When Ge2SiC (P-6m2, no. 187) is calculated with LDA, the unit cell volume is 81.82 Å³, the number of formula units Z is 1 and the volume per atom is 20.45 Å³.
We ran PBEsol on Pd2IrNiGe2 (P-6m2, no. 187) and found that its cell volume V is 83.32 Å³, its number of formula units Z is 1 and its volume per atom is 13.89 Å³.
When Ba2SiGeSe6 (C2) is calculated with HSE06, the cell volume (20 atoms) is 600.3 Å³.
When AgSn (P3m1, no. 156) is calculated with rSCAN, the volume of the conventional unit cell (4 atoms) is 88.88 Å³.
We ran rev-vdW-DF2 on Hf2S3Se (Imm2) and found that its unit cell volume is 544.0 Å³, its number of formula units Z is 4 and its volume per atom is 22.67 Å³.
We ran N12 on Zr2Pd3Si (R-3m) and found that its cell volume V (hexagonal axes) is 295.2 Å³ and its number of formula units Z is 3.
When Hg5SSe2Te2 (R3m, no. 160) is calculated with PBE, the conventional cell volume (hexagonal axes) is 973.1 Å³, the number of formula units Z is 3 and the volume per atom is 32.44 Å³.
When Ta6Nb (R-3, no. 148) is calculated with PBEsol, the unit cell volume (hexagonal axes, Z = 3) is 370.3 Å³ and the volume per atom is 17.63 Å³.
We ran r²SCAN on K2CaSiO4 (I-4) and found that its unit cell volume is 263.8 Å³, its number of formula units Z is 2 and its volume per atom is 16.49 Å³.
When AcCuSn (P63/mmc) is calculated with r²SCAN, the volume of the conventional unit cell is 164.3 Å³ and the number of formula units Z is 2.
We ran PET-OMat-S (machine-learned potential) on KLi2Sb (Pmmn, no. 59) and found that its volume of the unit cell (8 atoms) is 224.0 Å³ and its volume per atom is 28.00 Å³.
We ran r²SCAN on Zn24Ga24AsO24N23 (Cm, no. 8) and found that its cell volume V (Z = 2) is 2277 Å³ and its volume per atom is 11.86 Å³.
We ran r²SCAN on BaCo3N2 (P-3m1, no. 164) and found that its unit cell volume is 106.9 Å³, its number of formula units Z is 1 and its volume per atom is 17.81 Å³.
We ran r²SCAN on BaSbO3 (Pm-3m) and found that its cell volume (Z = 1) is 76.05 Å³ and its volume per atom is 15.21 Å³.
We ran r²SCAN on AgCu3Al2 (P3m1, no. 156) and found that its unit-cell volume (6 atoms) is 82.51 Å³.
When Ru4Ni5 (I4/mmm) is calculated with r²SCAN, the unit-cell volume (Z = 2) is 214.6 Å³.
When Sr12Ag2InGa (Cmmm) is calculated with MACE-MPA-0 (machine-learned potential), the cell volume V is 1366 Å³ and the number of formula units Z is 2.
We ran LDA on hcp Nb and found that its conventional cell volume is 35.23 Å³ and its number of atoms in the cell is 2.
When Sc3YN2 (P6_3/mmc, no. 194) is calculated with PBEsol, the volume of the unit cell is 196.4 Å³ and the number of atoms in the cell is 12.
We ran r²SCAN on SrNiAl4 (Cmcm, no. 63) and found that its volume of the unit cell is 446.9 Å³ and its number of atoms in the cell is 24.
When Tm4AuN3 (Cmcm, no. 63) is calculated with r²SCAN, the unit cell volume (Z = 4) is 503.4 Å³.
When NdThGeP (I4_1md, no. 109) is calculated with PBEsol, the unit-cell volume (16 atoms) is 412.3 Å³.
We ran rev-vdW-DF2 on RuBNP (P-6m2) and found that its unit cell volume (Z = 1) is 57.08 Å³ and its volume per atom is 14.27 Å³.
When Zr3Nb2Si3O (P6_3/mcm, no. 193) is calculated with r²SCAN, the unit cell volume is 283.1 Å³ and the number of formula units Z is 2.